Calculated properties

r²SCAN+U predicts that triclinic LaFeO2(O2) (space group P-1, No. 2) has a hole mass along an axis tilted 17° from [1−11] of 1.5 m₀, a hole mass along an axis tilted 18° from [1−10] of 3.3 m₀ and a hole mass along an axis tilted 13° from [110] of 9.5 m₀.
r²SCAN predicts that orthorhombic intermetallic Mg5NiPt6 (space group Immm, No. 71) has a magnitude of the spin contribution to the nickel magnetic moment in the presence of SOC of 0.88 μ_B.